Computed values

Within HSE06, Ni1 Rh4 [I4/m] is found to have a conventional cell volume of 129.5 Å³ and a number of atoms in the cell of 10.

Cs1 Li3 S12 Ta4 [Im-3] was studied in r2SCAN, where its conventional cell volume equals 797.8 Å³ and its number of formula units Z equals 2.

Within PET-OMat-S (machine-learned potential), Mg2HgSTe2 [Imm2] is found to have a unit cell volume of 376.1 Å³ and a number of formula units Z of 2.

Se2 Si1 [P42/nmc] was studied in r²SCAN+rVV10, where its volume of the conventional unit cell equals 146.9 Å³ and its number of formula units Z equals 2.

Within r2SCAN, Al6 Ba5 [P-6m2] is found to have a cell volume V of 359.5 Å³, a number of atoms in the cell of 11 and a volume per atom of 32.68 Å³.

Within r2SCAN, Au5 Ca1 Zn1 [I-4m2] is found to have a cell volume of 264.6 Å³, a number of formula units Z of 2 and a volume per atom of 18.90 Å³.

ordered Hf2Ga0.5Al0.5C [P-6m2] was studied in r2SCAN, where its unit cell volume equals 131.0 Å³ and its number of atoms in the cell equals 8.

Within r2SCAN, Au1 In1 Ni4 [C2/m] is found to have a volume of the conventional unit cell (Z = 2) of 157.1 Å³ and a volume per atom of 13.09 Å³.

Within r2SCAN, O1 Te2 Ti2 Tl1 [P4/mmm] is found to have a unit-cell volume (Z = 1) of 141.4 Å³.

Within PBE, RuMo7 [P2/m] is found to have a unit-cell volume (8 atoms) of 124.3 Å³ and a volume per atom of 15.54 Å³.

Br2 Hg3 Se2 [C2/m] was studied in r²SCAN0, where its unit-cell volume equals 1683 Å³, its number of atoms in the cell equals 56 and its volume per atom equals 30.06 Å³.

Within PBEsol, RbKCu2O4 [Amm2] is found to have a unit cell volume (16 atoms) of 292.4 Å³.

Within r2SCAN, Cu2 Ni3 Si2 [R-3m] is found to have a unit cell volume (hexagonal axes) of 239.2 Å³ and a number of atoms in the cell of 21.

Fe1 Mn2 O6 Ta1 [R3] was studied in r²SCAN+U, where its unit-cell volume (hexagonal axes, Z = 3) equals 339.6 Å³ and its volume per atom equals 11.32 Å³.

Within PET-OMat-S (machine-learned potential), GaSc4N5 [R-3m] is found to have a unit-cell volume (hexagonal axes, 30 atoms) of 335.6 Å³ and a volume per atom of 11.19 Å³.

Within r²SCAN+D3(BJ), CaAl2O4 [P21/m] is found to have a unit-cell volume of 143.1 Å³ and a number of formula units Z of 2.

C1 Ge4 Sn3 [P-43m] was studied in PBEsol, where its unit cell volume (Z = 1) equals 189.0 Å³ and its volume per atom equals 23.63 Å³.

Within HISS, A15 V3Si [Pm-3n] is found to have a cell volume V (8 atoms) of 100.6 Å³.

Within SCAN0, Be1 Se2 Te1 Zn2 [P3m1] is found to have a conventional cell volume (6 atoms) of 134.2 Å³.

O6 Pb1 Sc2 Ti1 [R3] was studied in r2SCAN, where its unit-cell volume (hexagonal axes) equals 373.3 Å³ and its number of atoms in the cell equals 30.

Within HISS, Au1 Se3 Sr1 Y1 [Cmcm] is found to have a unit cell volume (24 atoms) of 609.6 Å³ and a volume per atom of 25.40 Å³.

Ga1 Pt1 S8 W4 [F-43m] was studied in PBEsol, where its cell volume equals 1000 Å³ and its number of atoms in the cell equals 56.

Ag1 Au1 Pd1 [C2] was studied in r2SCAN, where its conventional cell volume (Z = 4) equals 197.4 Å³ and its volume per atom equals 16.45 Å³.

Cs6AuSbPo [P-6] was studied in r²SCAN+rVV10, where its conventional cell volume (9 atoms) equals 461.0 Å³.

Within r2SCAN, Rh1 Tc3 [P63/mmc] is found to have a cell volume of 112.2 Å³ and a number of formula units Z of 2.

Al2 Ga3 In1 N6 [Cm] was studied in PBE, where its cell volume equals 288.8 Å³ and its number of atoms in the cell equals 24.

x-Ca2SiO4 [P21/c] was studied in r2SCAN, where its cell volume (56 atoms) equals 794.1 Å³ and its volume per atom equals 14.18 Å³.

Within HSE06+D3, Cu1 In3 P2 Te2 [P-4m2] is found to have a volume of the unit cell of 214.1 Å³ and a number of atoms in the cell of 8.

Hf3 In1 Ti1 [Imm2] was studied in PBEsol, where its unit cell volume (Z = 2) equals 205.1 Å³.

CrB-type NbB [Cmcm] was studied in BLYP, where its unit cell volume (8 atoms) equals 95.71 Å³.

Within r2SCAN, wurtzite BP [P63mc] is found to have a unit cell volume of 46.72 Å³ and a number of atoms in the cell of 4.

LiBiOSe [P4/nmm] was studied in HSE06+D3(BJ), where its cell volume equals 133.3 Å³ and its number of atoms in the cell equals 8.